- AgIn2PSe2 (I-4m2, no. 119): PET-OMat-S (machine-learned potential) conventional cell volume 337.5 Å³, number of formula units Z 2, volume per atom 28.12 Å³
- AuNi2Zn (I-4m2, no. 119): r2SCAN conventional cell volume (Z = 2) 102.4 Å³
- Cs2CaMgBi2 (P-4m2): r2SCAN+rVV10 volume of the unit cell 245.0 Å³, number of formula units Z 1
- Cd3HgSe4 (Pm-3m, no. 221): SevenNet-0 (machine-learned potential) volume of the conventional unit cell 193.2 Å³, number of formula units Z 1
- InRe3N6 (P6322): r2SCAN volume of the unit cell (Z = 2) 236.6 Å³
- NiO6Y3 (Pnnm, no. 58): r2SCAN+U conventional cell volume (20 atoms) 276.4 Å³, volume per atom 13.82 Å³
- Ta3Al (Pm-3n): r2SCAN cell volume 139.0 Å³, number of formula units Z 2
- Mo: r2SCAN conventional cell volume (2 atoms) 31.36 Å³
- AlAsHRb (P3m1, no. 156): PET-OMat-S (machine-learned potential) volume of the unit cell (4 atoms) 94.89 Å³
- CsF5Zr (Imma, no. 74): r2SCAN unit cell volume (Z = 4) 560.3 Å³, volume per atom 20.01 Å³
- BiCaLi (F-43m, no. 216): LDA unit-cell volume (Z = 4) 351.0 Å³
- CoPt (Pnma): r2SCAN volume of the unit cell 106.8 Å³, number of formula units Z 4
- Br2Se2Ti (C2/m, no. 12): BEEF-vdW unit cell volume (20 atoms) 567.9 Å³
- AgCl5Na4 (Immm, no. 71): PBE conventional cell volume (20 atoms) 454.4 Å³, volume per atom 22.72 Å³
- CaCoFeP2 (I-4m2, no. 119): optB88-vdW+U (remark: doubtful: it relaxed to a cell whose proportions differ from the given one's by over 8%) conventional cell volume (10 atoms) 149.3 Å³
- BaCa2Pb (Cmcm, no. 63): PBEsol unit cell volume (16 atoms) 623.7 Å³
- F6GaTl (R-3, no. 148): SevenNet-0 (machine-learned potential) conventional cell volume (hexagonal axes, 24 atoms) 353.5 Å³
- Cu4Pt5Sb (C2/m, no. 12): r2SCAN volume of the conventional unit cell 287.2 Å³, number of formula units Z 2, volume per atom 14.36 Å³
- NbTa4W5 (P4/mmm, no. 123): r2SCAN+rVV10 conventional cell volume (10 atoms) 166.5 Å³
- CuSn4 (Ccce, no. 68): WC volume of the conventional unit cell 477.0 Å³, number of formula units Z 4
- NbSi2Ta2Zr (I4mm, no. 107): rVV10 unit-cell volume (12 atoms) 214.7 Å³
- Si4Ge3C (P-43m): PBEsol volume of the unit cell (Z = 1) 144.8 Å³, volume per atom 18.09 Å³
- NaCl-type SnTe: r2SCAN+rVV10 volume of the unit cell (8 atoms) 253.4 Å³, volume per atom 31.68 Å³
- SrLa8Hf15Ir16 (P-4m2): PBEsol unit-cell volume (Z = 1) 886.0 Å³, volume per atom 22.15 Å³